Computed values

Ga2Ge2O7 (P21/c) / r2SCAN / dν/dP of the highest-wavenumber mode 7.3 cm-1/GPa / Grüneisen parameter of the highest-frequency mode 0.79 / minimum mode Grüneisen parameter for frequencies at or above 50 cm-1 -10.8 / K 112 GPa
hexagonal LaFe$_{3}$Si$_{2}$ (P6$_{3}$/mmc) / r2SCAN / enthalpy of formation -0.5 eV atom⁻¹
rhombohedral MnCo$_{3}$Al$_{4}$ (R-3m) / r2SCAN / bulk modulus B 156 GPa
monoclinic Ba$_{2}$Cu(PO$_{4}$)$_{2}$ (C2/m) / r2SCAN / electron density-of-states effective mass 13 m0 / N$_{c}$ at room temperature 1.2e+21 cm^-3 / gap to the next-higher conduction band in the same spin channel 2.69 eV / hole effective mass 15 m0 / hole DOS effective mass 11 m0 / N$_{v}$ at room temperature 9.5e+20 cm^-3
orthorhombic RbLiBr$_{2}$ (Cmcm), (001) surface, top layer a half-occupied layer of RbLiBr, then Br / r²SCAN+rVV10 / outward relaxation of surface Rb atoms relative to the slab center -0.40 angstrom / outward relaxation of surface Li atoms relative to the slab center -0.23 angstrom / outward relaxation of surface Br atoms relative to the slab center 0.11 angstrom
triclinic Hf$_{7}$ZrO$_{16}$ (P-1), Hf-site Al, 2i site at (0.33, 0.09, 0.97) / r²SCAN with HSE06 band edges / ZPL energy for electron capture by the 0 charge state 4.48 eV / relaxation energy for electron capture in charge state 0 1.23 eV / average phonon energy for electron capture in charge state 0 52 meV / lower bound on the electron–phonon coupling strength (Huang–Rhys S) for electron capture at defect charge 0 23.6 / classical nonradiative multiphonon (NMP) barrier for electron capture in charge state 0 2.14 eV / PL peak position for radiative electron capture by the 0 charge state 3.25 eV
orthorhombic LuRuH$_{3}$ (Cmcm) / r2SCAN / enthalpy of formation -0.5 eV atom⁻¹
tetragonal SrAu$_{2}$Al$_{2}$ (P4/nmm) / r2SCAN / density of states within about 0.2 eV of the Fermi energy 0.408 states/eV per atom
tetragonal BaAcMnO$_{4}$ (I4mm) / r²SCAN+U / resistivity–mean free path product along the worst axis 971 ×10⁻¹⁶ Ω m² / current spin polarization 100 %
orthorhombic RhAsS (Pca2$_{1}$) / r2SCAN / bulk modulus B 155 GPa
rhombohedral Sr$_{3}$ScIrO$_{6}$ (R-3c) / r2SCAN / nearest-neighbour bond length d(Ir–O) 2.08 angstrom / nearest-neighbour bond length d(Sc–O) 2.15 angstrom / nearest-neighbour bond length d(Sr–O) 2.47 angstrom
orthorhombic CaNb$_{2}$O$_{6}$ (Pbcn) / r2SCAN / thermal expansion coefficient along the a axis at room temperature 5.6 ppm/°C / thermal expansion coefficient along the b axis at room temperature 14.3 ppm/°C / axial thermal expansivity α$_{c}$ at room temperature 5.7 ppm/°C
NaClO4·2H2O (P-1) / r²SCAN+rVV10 / E_above_hull 32 meV per atom / atomisation energy per atom 3.29 eV atom⁻¹ / crystal density 2.05 g/cm³
Nb3TeS (P21/m) / r2SCAN / n(S 3p) per atom summed over filled states 4.5 / band center ε_3p − E$_{F}$ of occupied S states -5.32 eV
CsBiZnTe3 (Cmcm), at 300 K / r²SCAN+rVV10 / lattice thermal conductivity 0.91 W/m·K / phonon thermal conductivity of the isotopically pure crystal 0.91 W/m·K / phonon thermal conductivity for a grain size of 100 nm 0.76 W/m·K / lattice thermal diffusivity 0.81 mm²/s / isochoric heat capacity Cv 1.12 MJ/(m³ K) / C$_{v}$-weighted anharmonic phonon linewidth as % of frequency 3.6
hexagonal TbNb$_{6}$Sn$_{6}$ (P6/mmm) / r2SCAN / interband contribution to ε$_{2}$ at 3 eV 15 / interband contribution to ε$_{2}$ at 5 eV 14
hexagonal Co2Ge (P63/mmc) / r²SCAN+rVV10 / mean atomic volume 11 Å³ per atom
cubic BaAlGe (P2$_{1}$3) / r2SCAN / nearest-neighbour bond length d(Al–Ge) 2.56 angstrom / nearest-neighbour bond length d(Ba–Ge) 3.42 angstrom
tetragonal CuBe$_{2}$GaS$_{4}$ (I-42m) / HSE06 / calculated E$_{g}$ 3.4 eV
PbFCl-type CaHCl / r²SCAN+rVV10 / crystal density 2.59 g/cm³ / E$_{hull}$ (compound itself excluded from the hull) -42 meV per atom / atomisation energy per atom 3.76 eV atom⁻¹; vs experimental value: density 2.45 g/cm³ (PbClF type, 298 K)
2H-MoSSe (P63mc), sheet, 4 layers / r²SCAN+D3(BJ) / energy of cleavage 0.5 J/m²
La6In5Bi (Immm) / r2SCAN / interband contribution to ε$_{2}$ at 3 eV 11 / interband contribution to ε$_{2}$ at 5 eV 7.3
trigonal Ba$_{2}$SrTe$_{3}$ (P-3m1), n-type conduction / r²SCAN with spin–orbit coupling / thermopower S with 1e+18 carriers/cm³ at room temperature -488 μV K⁻¹ / thermopower S with 1e+19 carriers/cm³ at room temperature -292 μV K⁻¹ / thermopower S with 1e+20 carriers/cm³ at room temperature -119 μV K⁻¹ / thermopower S with 1e+21 carriers/cm³ at room temperature -28 μV K⁻¹
Cd4OS3 (Pmn21) / r2SCAN / √⟨u_a²⟩ of S at 298 K 0.118 angstrom / RMS atomic displacement (S, b axis, 298 K) 0.119 angstrom / rms vibrational amplitude of sulfur in the c direction at 298 K 0.124 angstrom